Simulation summary

SrCu2Bi2 in P21/m by r2SCAN+rVV10 -> Cu 3d PDOS per atom integrated over occupied states 9.8, mean energy of the filled copper 3d states measured from the Fermi level -3.03 eV, Bi 6s PDOS per atom integrated over occupied states 1.8, mean energy of the filled bismuth 6s states measured from the Fermi level -11.18 eV, Bi 6p PDOS per atom integrated over occupied states 4.0, mean energy of the filled bismuth 6p states measured from the Fermi level -3.01 eV
film of Pd16S7(110) (I-43m) on Au(110) (Fm-3m), coincidence cell 3 by r2SCAN+rVV10 -> work of interfacial separation 2.47 J m⁻², shortest interatomic distance across the interface 2.58 Å
C15 TiCo2 in Fd-3m, substitutional rhenium on the titanium site, 12.5% Re-doped by SCAN+rVV10 -> density of states within about 0.4 eV of the Fermi energy 1.045 states/eV per atom, spin polarisation of the electronic states near the Fermi level -33.05 %, total magnetic moment per cell 17.9 Bohr magnetons, largest local magnetic moment (spin contribution) 1.404 Bohr magnetons
Zr4Zn2N in Fd-3m, (111) face by the study of adsorption in HSE06 (starting from r2SCAN's structures) -> hydrogen adsorption energy calculated with the HSE06 hybrid functional -1.47 eV
LuAgS2 in I41/amd by r²SCAN -> V_zz at the Ag nucleus 9.69 ×10²¹ V/m², η of the EFG at Ag 0.00, V_zz at the Lu nucleus -7.24 ×10²¹ V/m², η of the EFG at Lu 0.00, absolute value of eQV_zz/h at the lutetium nucleus 611 MHz, highest zero-field quadrupole resonance frequency of the Lu nuclei 131 MHz
Ba2Pt3AuGa4 in P-4m2 by r²SCAN -> G-modulus 16.9 GPa, tensile modulus 47.5 GPa, Poisson's ratio ν 0.41, theoretical density 10.3 g/cm³, bulk modulus −V(∂P/∂V) 88.2 GPa, universal anisotropic index 2.8
Ba3SrMg4F16 in Cm by r²SCAN (remark: signs depend on the cell's orientation) -> electrooptic constant r53 -0.23 pm/V, electrooptic constant r51 0.15 pm/V, electrooptic constant r21 0.13 pm/V, electrooptic constant r42 -0.05 pm/V
Sr2SnSe3 in C2/c by r2SCAN+rVV10 and r2SCAN -> strongest infrared line wavenumber 152 cm-1, infrared intensity I_IR of the strongest IR-active phonon 258 km/mol, sum of infrared (IR) band intensities 1678 km/mol, highest polar LO phonon frequency 198 cm-1
Fm-3m TiN(100) on P4/nmm SmSF(001) by r2SCAN+rVV10 with HSE06 band edges (remark: this method failed a lab check: a barrier's change between two metals on one substrate; 4f levels left out) -> Schottky barrier to the conduction band -0.434 eV, Schottky barrier to the valence band 2.47 eV
EuAg3P2S8 in C2/c by r²SCAN -> magnetic moment per atom 0.43 μ_B/atom
Mn2Co3Si in P63/mmc, cell parameters taken from Ti2Co3Si by PBEsol+SOC -> magnetic moment per atom 1.62 μ_B/atom
CaSnN2 in I-42d, substitutional carbon on the nitrogen site, substituted fraction x = 1/16 by SCAN+rVV10 (remark: doubtful: it includes the strain energy of another functional's geometry) -> energy of substitution 3.37 eV
Cu2Ag4Au5 in Pbam by r²SCAN -> Bader partial charge averaged over Cu sites 0.31 e, Bader partial charge averaged over Ag sites 0.21 e, Bader partial charge averaged over Au sites -0.29 e
tetragonal Cs2AgF4 by r²SCAN -> electronic DOS at the Fermi energy 0.12 per eV per atom
Y3PdAg2 in P4/mmm, at 1.5 GPa by HSE06 -> lowest ω_opt(Γ) (< 0 if imaginary) 58.01 cm-1
Ba3In2As4 in C2/c by r2SCAN+rVV10 -> compression modulus 41 GPa
Pr2CuGa7 in P4mm by r²SCAN -> theoretical density 7.18 g/cm³, formation energy with respect to competing phases 7 meV atom⁻¹, total DOS at the Fermi energy 0.23 per eV per atom
La2Y2BiSb in Imma by HSE06 -> V/N 31.8 Å^3/atom
NbRuNiAl in F-43m by PBEsol -> lowest ω_opt(Γ) (< 0 if imaginary) 138.7 cm-1
Hg2BeTe3 in Cmc21 by r2SCAN+rVV10 and r2SCAN -> elastic tensor component C44 16.1 GPa, elastic tensor component C55 15.9 GPa, elastic tensor component C66 18.6 GPa
NbTa2Mo3 in Amm2 by r2SCAN+SOC -> E_form -0.11 eV per atom
SrMgAl in C2/m by r²SCAN -> V/N 29.0 Å^3/atom
RuAl5 in I4/mcm by r²SCAN -> avg. Bader vol. (Ru) 38.8 Å^3, avg. Bader vol. (Al) 12.1 Å^3
Tl2PuSnTe4 in P2/m by r2SCAN+rVV10 -> electronic density of states N(E_F) with SO coupling 0.56 per eV per atom